Simulation summary

orthorhombic C₂H₆AlCl₃Se [Pbcm] / r2SCAN+rVV10 / hole effective mass along the b axis 1.1 mₑ / m$_{h}$* (∥ c) 7.9 mₑ / hole effective mass along [100] 8.7 mₑ
La3PtIn3Ge2 [P-62m] / r2SCAN / ρλ along the worst axis 29.4 ×10⁻¹⁶ Ω m²
Ca2Rh4ZnAs3 [P-4m2] / r2SCAN / Fermi-level DOS projected onto Ca 3d orbitals (per eV per Ca atom) 0.35 / Fermi-level DOS projected onto Rh 4d orbitals (per eV per Rh atom) 0.53 / Fermi-level DOS projected onto Zn 3d orbitals (per eV per Zn atom) 0.014 / Fermi-level DOS projected onto As 4s orbitals (per eV per As atom) 0.033 / Fermi-level DOS projected onto As 4p orbitals (per eV per As atom) 0.46
InYTl$_{2}$Br$_{6}$ [R3, #146] / r2SCAN+rVV10 / 6s-projected electron count per Tl site in the occupied bands 2.0 / thallium 6s band centre (filled states only, valence band top at zero) -4.14 eV / 6p-projected electron count per Tl site in the occupied bands 0.7 / 4d-projected electron count per Y site in the occupied bands 1.7 / 5s-projected electron count per In site in the occupied bands 1.9 / indium 5s band centre (filled states only, valence band top at zero) -2.23 eV